First-principles data

Compound & Symmetry & Functional & Total magnetic moment [μB/formula unit] \\
\hline
SrFe2Sb2O8 & P21/c & r²SCAN+U & 0.00 \\